First-principles data

HfTa4C5 (C2/m) by LAK → cell volume V (Z = 2) 231.1 Å³, volume per atom 11.56 Å³
CuAuI2 (C2/m) by r2SCAN+rVV10 → cell volume V 464.3 Å³, number of atoms in the cell 16, volume per atom 29.02 Å³
Mg2SnAs2 (P-3m1) by r2SCAN+rVV10 → cell volume V (5 atoms) 117.6 Å³, volume per atom 23.51 Å³
rhombohedral Fe3CoSi4 (No. 146) by HSE12s (remark: doubtful) → cell volume V (hexagonal axes, Z = 3) 287.5 Å³, volume per atom 11.98 Å³
tetragonal barium holmium tantalate (No. 87) by DFT (r2SCAN) → cell volume V 300.2 Å³, number of formula units Z 2
tetragonal indium antimonide (No. 129) by rev-vdW-DF2 → cell volume V 110.6 Å³, number of atoms in the cell 4
rocksalt mercuric oxide by AM05 → cell volume V (8 atoms) 114.4 Å³, volume per atom 14.30 Å³
Sn3GeRuP4 (P1) by PET-MAD-S 1.6 (machine-learned potential) → cell volume V (9 atoms) 190.0 Å³
rhombohedral SrBiO3 (No. 167) by DFT (r2SCAN) → cell volume V (hexagonal axes, 30 atoms) 468.9 Å³, volume per atom 15.63 Å³
monoclinic Ti2Ta2Cr2C3 (No. 12) by DFT (PBEsol) → cell volume V (18 atoms) 212.1 Å³
Li4Ag3 (I4/mmm) by DFT (PBEsol) (remark: doubtful: it relaxed to a cell whose proportions differ from the given one's by over 8%) → cell volume V 214.9 Å³, number of atoms in the cell 14, volume per atom 15.35 Å³
ZrTi2PtSi4 (Pm) by PET-OMat-S (machine-learned potential) → cell volume V 126.7 Å³, number of atoms in the cell 8
FeF3 (I4/mcm) by r2SCAN+U → cell volume V (16 atoms) 221.9 Å³
monoclinic SnHf2SiO8 (No. 3) by DFT (PBE) → cell volume V 133.6 Å³, number of atoms in the cell 12
rhombohedral Ti2NP (No. 166) by rev-vdW-DF2 → cell volume V (hexagonal axes, Z = 3) 147.5 Å³
monoclinic Co2Ag2Si3Ge (No. 6) by PET-OMat-S (machine-learned potential) → cell volume V (8 atoms) 117.4 Å³
cubic PdTl2 (No. 225) by DFT (r2SCAN) → cell volume V (Z = 4) 294.5 Å³
hexagonal KCdP (No. 187) by rSCAN → cell volume V (Z = 1) 84.15 Å³
tetragonal ScZrAsP (No. 123) by DFT (r2SCAN) → cell volume V (4 atoms) 77.68 Å³
Na3LiMo6Se8 (P-1) by r2SCANh → cell volume V 362.3 Å³, number of atoms in the cell 18
tetragonal TaVO5 (No. 107) by PET-OMat-S+D3(BJ) (machine-learned potential) → cell volume V (14 atoms) 243.8 Å³
ScTa2Ga4 (I4/mmm) by MACE-MPA-0 (machine-learned potential) → cell volume V 240.8 Å³, number of atoms in the cell 14, volume per atom 17.20 Å³
monoclinic Cd3HgZn2Te5Se (No. 8) by PET-OMat-S (machine-learned potential) → cell volume V 791.2 Å³, number of atoms in the cell 24, volume per atom 32.97 Å³
La4Cs4SeS3Te4 (R3m) by DFT (PBEsol) → cell volume V (hexagonal axes) 1760 Å³, number of atoms in the cell 48, volume per atom 36.66 Å³